## matteuccite (NaHSO4·H2O)
r2SCAN meta-GGA results
energy above hull: 0.0 meV/atom
cohesive energy: 3.97 eV/atom
density: 2.15 g/cm³
measured: density = 2100 kg/m³ (298 K)

## C6H8ClNO in P21/c
r²SCAN+rVV10 results
energy above hull: 163 meV/atom
cohesive energy: 4.66 eV/atom
density: 1.50 g/cm³

## C4H4Li2O6 in Cc
r²SCAN+rVV10 results
energy above hull: 128 meV/atom
cohesive energy: 4.96 eV/atom
density: 1.88 g/cm³

## Rb2UCl6 in P21/c
r²SCAN+U results
energy above hull: 0.0 meV/atom
density: 3.31 g/cm³

## Rb2Ac2PaS6 in C2/m
r²SCAN+rVV10 results
energy above hull: 66 meV/atom
cohesive energy: 5.23 eV/atom
density: 4.68 g/cm³
formation energy with spin-orbit coupling: -2.078 eV/atom

## Cd(OH)F in P212121
r2SCAN meta-GGA results
energy above hull: 0.0 meV/atom
cohesive energy: 3.48 eV/atom
density: 5.38 g/cm³

## Ag3CuS2 in I41/a
r2SCAN meta-GGA results
energy above hull: 13 meV/atom
cohesive energy: 3.22 eV/atom
density: 6.49 g/cm³
measured: Ag3CuS2 (jalpaite, I41/amd): density = 6.93 g/cm³

## C5H11O6P in P-1
r²SCAN+rVV10 results
energy above hull: 203 meV/atom
cohesive energy: 4.40 eV/atom
density: 1.65 g/cm³

## Ca2CrWO6 in P-1
r²SCAN+U results
energy above hull: 41 meV/atom
density: 5.98 g/cm³

## Rb2NpO2F4 in C2/m
r²SCAN+U results
energy above hull: 0.0 meV/atom
density: 5.33 g/cm³

## Ra4PbF10 in R-3m
r2SCAN meta-GGA results
energy above hull: 11 meV/atom
cohesive energy: 4.92 eV/atom
density: 6.92 g/cm³
formation energy with spin-orbit coupling: -3.730 eV/atom

## C6H13Cl3CoN2 in P21
r²SCAN+rVV10 results
energy above hull: 145 meV/atom
cohesive energy: 4.13 eV/atom
density: 1.86 g/cm³

## ordered Hf0.5Ti0.5S2 in C2/m
r²SCAN+rVV10 results
energy above hull: 18 meV/atom
cohesive energy: 5.63 eV/atom
density: 4.70 g/cm³
formation energy with spin-orbit coupling: -1.642 eV/atom

## NdO(NO3) in Pcca
r²SCAN+rVV10 results
remark: 4f levels left out
energy above hull: 0.0 meV/atom
density: 5.03 g/cm³

## BaBiF7 in P21/c
r2SCAN meta-GGA results
energy above hull: 19 meV/atom
cohesive energy: 3.97 eV/atom
density: 5.75 g/cm³
formation energy with spin-orbit coupling: -2.747 eV/atom

## Cs3NiCl5 in C2/m
r²SCAN+U+rVV10 results
energy above hull: 50 meV/atom
density: 3.55 g/cm³